PbMoF6 in R-3m
functional: DFT (PBEsol)
remark: another spin order may be lower
total spin moment: 2.0 μB/formula unit

CoAl3 in P63/mmc
functional: DFT (r2SCAN)
total magnetic moment: 0.00 μB/formula unit

paramelaconite (Cu4O3)
functional: HSEsol
remark: in its own antiferromagnetic order
net magnetic moment: 0.00 μB per formula unit

GaSiCN in P3m1
functional: hybrid DFT (HSE06)
total magnetic moment: 0.00 μB/formula unit

K4CoNiP4 in C2/m, #12
functional: r²SCAN+rVV10
net magnetic moment per f.u.: 0.00 Bohr magnetons

AuHfTiO5 in P2/m, #10
functional: r²SCAN+U
magnetic moment: 0.00 μB/formula unit

W3Pt6CoCu2 in Cmmm, #65
functional: hybrid DFT (HSE06)
remark: another spin order may be lower
magnetic moment: 2.25 μB/formula unit

KLi2Ca4Fe8As8P4 in C2/m
functional: DFT (r2SCAN)
magnetic moment per formula unit: 0.00 μB

1T-TiSe2 in P-3m1
functional: r²SCAN+D4
net magnetic moment: 0.00 μB/formula unit

Ba2GdInTe5 in Cmc21, #36
functional: DFT (r2SCAN)
remark: in its own antiferromagnetic order
magnetic moment: 0.00 μB per formula unit

Sc7O8 in Fm-3m, #225
functional: DFT (r2SCAN)
magnetic moment: 0.00 μB/formula unit

Sr2FeCrO6 in C2/m, #12
functional: r²SCAN+U
magnetic moment: 4.0 μB per formula unit

Ba3O2 in I41md, #109
functional: r²SCAN+rVV10
magnetic moment: 0.00 μB per formula unit

Cr2Mn5SbO12 in C2/m, #12
functional: DFT (r2SCAN)
remark: another spin order may be lower
magnetic moment: 26.0 μB per formula unit

LaCuO3 in C2/m, #12
functional: r²SCAN+U
remark: the magnetic order is undecided
net magnetic moment: 0.5 μB per formula unit

Pb2ZnTe3 in R3m, #160
functional: DFT (r2SCAN)
magnetic moment per formula unit: 0.00 μB